First-principles data

thallium chromium selenide Tl$_3$CrSe$_3$ [P2$_1$/m] / r²SCAN+rVV10 / elongation of the equilibrium shape 1.54 / flatness of the equilibrium shape 1.11 / share of the equilibrium shape on its main form of face 35 % / mean surface energy of the equilibrium shape 0.33 J/m² / formation energy of a 5 nm particle -0.500 eV per atom / sphericity of the equilibrium shape 0.87
BaSeCl [Immm] / r2SCAN / volume 34.1 Å³ per atom
ZnMoTeO$_6$ [P2$_1$2$_1$2], neutral V$_{\mathrm{Mo}}$, Mo-rich / r²SCAN+rVV10 / change of net moment 0.0 μB
C6H18Cl2MnN18O4 [P3] / r²SCAN+rVV10 / distance to the next valence band of its spin 0.00 eV / distance to the valence top of the other spin 1.28 eV
Heusler Ni$_2$FeAl / r2SCAN / shear modulus 43 GPa
LaCu4Si3 [P4/mmm] / r2SCAN / states at the Fermi level per eV per atom of its element (La 5d) 0.55 / states at the Fermi level per eV per atom of its element (La 4f) 0.078 / states at the Fermi level per eV per atom of its element (Cu 3d) 0.14 / states at the Fermi level per eV per atom of its element (Si 3p) 0.40
Pb$_2$Ge$_3$C [Cm] / PBEsol / lowest optical phonon at the zone centre (negative if imaginary) 38.11 cm⁻¹
RhCu$_5$Au$_6$ intermetallic [Immm] / r2SCAN / electrons per atom (filled shells, Rh 4d) 8.6 / band centre from the Fermi level (filled shells, Rh 4d) -1.66 eV / electrons per atom (filled shells, Cu 3d) 9.8 / band centre from the Fermi level (filled shells, Cu 3d) -2.45 eV / electrons per atom (filled shells, Au 5d) 9.7 / band centre from the Fermi level (filled shells, Au 5d) -4.71 eV
ordered SrMgAgSi$_{1.5}$Ge$_{0.5}$ [C2] / rev-vdW-DF2 (remark: doubtful: it includes the strain energy of another functional's geometry) / energy of formation -0.40 eV per atom
collinsite (Ca$_2$Mg(PO$_4$)$_2$·2H$_2$O), hole carriers / r²SCAN + SOC / Seebeck coefficient at 600 K (doping 1e+18 per cm³) 752 μV/K / Seebeck coefficient at 600 K (doping 1e+19 per cm³) 554 μV/K / Seebeck coefficient at 600 K (doping 1e+20 per cm³) 357 μV/K / Seebeck coefficient at 600 K (doping 1e+21 per cm³) 170 μV/K
Sr$_6$Sn$_2$NS [Fm$\bar{3}$m] / r²SCAN+rVV10 / absorption of a small sphere in water (400 to 700 nm) 8.5 μm²/μm³ / absorption of a small sphere in water (700 to 1350 nm) 4.4 μm²/μm³
tetragonal HfO$_2$(100)/orthorhombic perovskite NaMgF$_3$(010) heterojunction / r²SCAN+rVV10 with HSE06 band edges / valence offset (film less substrate) 2.60 eV / conduction offset (film less substrate) -0.70 eV
Ti$_3$IrGa$_2$ intermetallic [C2/c] / r2SCAN / states at Fermi level with spin-orbit coupling 0.70 per eV per atom
lead zirconium sulfide PbZrS$_3$ [Pnma] / r2SCAN / mean on site force constant (Pb) 68 N/m / mean on site force constant (Zr) 154 N/m / mean on site force constant (S) 109 N/m
lithium yttrium bismuth sulfide LiY$_4$BiS$_8$ [R3m] / r²SCAN+rVV10 shifted to the HSE06 gap / refractive index at long wavelengths 2.39 / electronic permittivity 5.71 / refractive index at 589 nm 2.54 / birefringence at long wavelengths 0.020 / birefringence at 589 nm 0.028 / Abbe number 12
TaMnFeGa intermetallic [F$\bar{4}$3m] / r2SCAN / mean Bader charge (Ta) 0.58 e / mean Bader charge (Mn) 0.04 e / mean Bader charge (Fe) -0.28 e / mean Bader charge (Ga) -0.34 e